Simulation summary

ZrCoCu [Imma]
functional: DFT (r2SCAN)
volume of the unit cell (12 atoms): 172.6 Å³

monoclinic C4H6N3NaO6 [P21/c]
functional: r2SCAN+rVV10
volume of the unit cell (Z = 4): 794.4 Å³
volume per atom: 9.930 Å³